DFT results

Crystal, Space group, Method, Result
ZrTeO5, No. 14, r²SCAN, cell volume 341.9 Å³; number of atoms in the cell 28; volume per atom 12.21 Å³
L12 ZrPt3, Pm-3m, EAM (force field), cell volume (Z = 1) 69.81 Å³
Hf2Cu2Sn, No. 65, r²SCAN, cell volume (10 atoms) 175.3 Å³
Y2In2Sc4AlGa3N12, C2, PBE, cell volume 565.6 Å³; number of atoms in the cell 48; volume per atom 11.78 Å³